DFT results

crystal  symmetry  theory  volume-normalised absorption cross-section of a small spherical particle in water over 400–700 nm [μm²/μm³]  volume-normalised absorption cross-section of a small spherical particle in water over 700–1350 nm [μm²/μm³]
Al3CuPd2Zn3  P-62m, hexagonal  r2SCAN meta-GGA  13  3.8